## orthorhombic NiCu3Au4 in Pmmm
r²SCAN results
real part of the dielectric function at 633 nm: -13
optical dielectric constant (imaginary part, 633 nm): 13

## cubic SrBi3 in Pm-3m
r2SCAN+rVV10 results
real part of the dielectric function at 633 nm: -22
optical dielectric constant (imaginary part, 633 nm): 18

## orthorhombic ScHfNi2Ga4 in Amm2
r²SCAN results
real part of the dielectric function at 633 nm: 1.1
optical dielectric constant (imaginary part, 633 nm): 22

## orthorhombic Mg3Rh5Si6 in Pmmn
r²SCAN results
real part of the dielectric function at 633 nm: -3.1
optical dielectric constant (imaginary part, 633 nm): 15

## monoclinic LaMg9Pd3 in C2/m
r²SCAN results
real part of the dielectric function at 633 nm: -12
optical dielectric constant (imaginary part, 633 nm): 14

## orthorhombic YIrZn in Pnma
r²SCAN results
real part of the dielectric function at 633 nm: 1.6
optical dielectric constant (imaginary part, 633 nm): 25

## La2Au3Sn6 in I4mm
r²SCAN results
real part of the dielectric function at 633 nm: -2.3
optical dielectric constant (imaginary part, 633 nm): 22

## orthorhombic ordered Ta0.25Nb0.75Mo in Pmmm
r²SCAN results
real part of the dielectric function at 633 nm: -3.6
optical dielectric constant (imaginary part, 633 nm): 19

## rhombohedral PtSe in R-3m
r2SCAN+rVV10 results
real part of the dielectric function at 633 nm: 2.8
optical dielectric constant (imaginary part, 633 nm): 18

## tetragonal Pd2CuIn in I4/mmm
r²SCAN results
real part of the dielectric function at 633 nm: -5.8
optical dielectric constant (imaginary part, 633 nm): 14

## Au4SnSb in F-43m
r²SCAN results
real part of the dielectric function at 633 nm: 3.9
optical dielectric constant (imaginary part, 633 nm): 18

## tetragonal Ni5ZnTe in P4/mmm
r²SCAN results
real part of the dielectric function at 633 nm: -14
optical dielectric constant (imaginary part, 633 nm): 20

## orthorhombic La2Pt2Si in Immm
r²SCAN results
real part of the dielectric function at 633 nm: 0.56
optical dielectric constant (imaginary part, 633 nm): 21

## tetragonal Nb5SnGe2 in I4/mcm
r²SCAN results
real part of the dielectric function at 633 nm: 1.2
optical dielectric constant (imaginary part, 633 nm): 20

## tetragonal Ti5NiIr4 in P4/mmm
r²SCAN results
real part of the dielectric function at 633 nm: 13
optical dielectric constant (imaginary part, 633 nm): 22

## orthorhombic Zr5Al2Te2 in Cmce
r²SCAN results
real part of the dielectric function at 633 nm: 1.7
optical dielectric constant (imaginary part, 633 nm): 16

## rhombohedral Y4Ru2Rh in R-3m
r²SCAN results
real part of the dielectric function at 633 nm: -4.5
optical dielectric constant (imaginary part, 633 nm): 16

## tetragonal Ta5Nb4Au in P4/mmm
r²SCAN results
real part of the dielectric function at 633 nm: -5.9
optical dielectric constant (imaginary part, 633 nm): 14

## tetragonal Au2CuGe in P4/mmm
r²SCAN results
real part of the dielectric function at 633 nm: -11
optical dielectric constant (imaginary part, 633 nm): 22

## Ca4AuAl in P21/m
r²SCAN results
real part of the dielectric function at 633 nm: -8.8
optical dielectric constant (imaginary part, 633 nm): 11

## monoclinic Pd5As in C2/m
r²SCAN results
real part of the dielectric function at 633 nm: -8.1
optical dielectric constant (imaginary part, 633 nm): 21

## monoclinic Y3Ni7As4 in C2/m
r²SCAN results
real part of the dielectric function at 633 nm: 5.1
optical dielectric constant (imaginary part, 633 nm): 17

## orthorhombic MgInGa in Amm2
r²SCAN results
real part of the dielectric function at 633 nm: -37
optical dielectric constant (imaginary part, 633 nm): 19

## SmPtSi in I41md
r²SCAN results
real part of the dielectric function at 633 nm: -4.3
optical dielectric constant (imaginary part, 633 nm): 13